DFT results

CaMn(PO4)2 (P-3) by r²SCAN+U → V_zz(Ca) 0.54 ×10²¹ V/m², EFG asymmetry (Ca) 0.00, absolute value of eQV_zz/h at the calcium nucleus 0.531 MHz, highest pure quadrupole resonance frequency of calcium 0.114 MHz, V_zz(Mn) -1.34 ×10²¹ V/m², EFG asymmetry (Mn) 0.00
BaMgTaN3 (Cmcm) by r2SCAN meta-GGA → V_zz(Ba) 18.4 ×10²¹ V/m², EFG asymmetry (Ba) 0.02, absolute value of eQV_zz/h at the barium nucleus 105 MHz, highest pure quadrupole resonance frequency of barium 52.4 MHz, V_zz(Mg) 0.59 ×10²¹ V/m², EFG asymmetry (Mg) 0.24
filled skutterudite GdFe4P12 by r2SCAN meta-GGA → V_zz(Gd) 0.00 ×10²¹ V/m², V_zz(Fe) 3.51 ×10²¹ V/m², EFG asymmetry (Fe) 0.00, V_zz(P) -5.52 ×10²¹ V/m², EFG asymmetry (P) 0.66
BaCaMnS3 (Pnma) by r2SCAN meta-GGA → V_zz(Ba) 9.30 ×10²¹ V/m², EFG asymmetry (Ba) 0.85, absolute value of eQV_zz/h at the barium nucleus 53.1 MHz, highest pure quadrupole resonance frequency of barium 29.5 MHz, V_zz(Ca) -0.65 ×10²¹ V/m², EFG asymmetry (Ca) 0.29
CaCuTeO5 (C2/c) by r²SCAN+U → V_zz(Ca) 5.55 ×10²¹ V/m², EFG asymmetry (Ca) 0.22, absolute value of eQV_zz/h at the calcium nucleus 5.47 MHz, highest pure quadrupole resonance frequency of calcium 1.17 MHz, V_zz(Cu) -18.9 ×10²¹ V/m², EFG asymmetry (Cu) 0.11